Task: estimate the r²SCAN result for copper monoxide (CuO) (P42/m, tetragonal).
Answer: spin polarisation of a current along its best direction 0.00 %, largest altermagnetic splitting 0.00 eV, mean altermagnetic splitting 0.000 eV and lead of the best altermagnetic order over the best other -24.9 meV per magnetic atom

Q: What does r2SCAN+rVV10 give for K2MgSiSe4 (I-42m, tetragonal)?
A: The energy above hull is 0.0 meV/atom, the cohesive energy is 3.63 eV/atom and the density is 3.57 g/cm³.

Q: What does GGA-PBEsol give for ordered PbSbO2I0.5Cl0.5 (Amm2, orthorhombic) (remark: doubtful: two programs disagree under PBEsol)?
A: The mean electron effective mass is 0.32 electron masses.

Q: What does r2SCAN+rVV10 give for Ca4SbS2 (Cmcm)?
A: The formation energy is -1.80 eV per atom.